Computed values

[r²SCAN] Zr5Ge3 [P63/mcm], Ge and Zr on each other's sites, charge: 0 (remark: ends as another defect, in which an exchanged atom lies far from the site that it was given): close anti-site pair energy = 5.05 eV
[r²SCAN+rVV10] C₁₀H₁₄Cl₄CoN₄ [C2/c, #15], interchange of one Cl atom and one N atom, charge: 0: close anti-site pair energy = 5.43 eV